PET-OMat-S (machine-learned potential) gives HfPt2Ge2 [I4/mmm, No. 139] (remark: doubtful: it relaxed to a cell whose proportions differ from the given one's by over 8%) a lowest optical phonon at the zone centre (negative if imaginary) of -82.24 cm⁻¹.
MACE-MPA-0 (machine-learned potential) predicts that vanadium monoselenide [P6_3/mmc, No. 194] (uniaxially strained by +1% along [0001]) (remark: not the ground state) has a lowest optical phonon at the zone centre (negative if imaginary) of 158.4 cm⁻¹.
r2SCAN predicts that GaAl4N5 [Immm, No. 71] has a lowest optical phonon at the zone centre (negative if imaginary) of 172.3 cm⁻¹.
PET-OMat-S (machine-learned potential) predicts that NiIrTiGe [I-4m2, No. 119] has a lowest optical phonon at the zone centre (negative if imaginary) of 128.6 cm⁻¹.
r2SCAN gives TaLuN2O [Pmc2_1, No. 26] a lowest optical phonon at the zone centre (negative if imaginary) of 75.47 cm⁻¹.
PBEsol gives MgLiNaTe2 [P3m1, No. 156] a lowest optical phonon at the zone centre (negative if imaginary) of 56.77 cm⁻¹, a mean electronic relative permittivity of 5.504, a mean lattice thermal conductivity at 300 K of 2.071 W/(m K), a lattice thermal conductivity across the c axis at 300 K of 2.456 W/(m K), a lattice thermal conductivity along the c axis at 300 K of 1.300 W/(m K) and a mean lattice thermal conductivity at 300 K with a single isotope of each element of 2.096 W/(m K).
MACE-MPA-0 (machine-learned potential) predicts that Sn2AlGaCo4 [Pmmm, No. 47] has a lowest optical phonon at the zone centre (negative if imaginary) of 82.66 cm⁻¹.
SevenNet-0 (machine-learned potential) predicts that CuTi5 [Cmmm, No. 65] has a lowest optical phonon at the zone centre (negative if imaginary) of 92.06 cm⁻¹.